Simulation summary

Formula & Space group & Functional & Result \\
\hline
rhombohedral CdSiCl$_{6}$ & No. 148 & PET-MAD-S 1.6 (machine-learned potential) & volume of the unit cell (hexagonal axes, Z = 3) 530.9 Å³; volume per atom 22.12 Å³ \\
tetragonal Cu$_{5}$PtNi$_{2}$ & No. 139 & vdW-DF3-opt1 & unit-cell volume 185.9 Å³; number of formula units Z 2; volume per atom 11.62 Å³ \\
ZnSiN2 & P-6m2 & DFT-LDA & unit cell volume (Z = 1) 44.36 Å³; volume per atom 11.09 Å³ \\
PtIn2Se5 & I41/amd & r2SCAN+rVV10 & cell volume V 3252 Å³; number of formula units Z 16 \\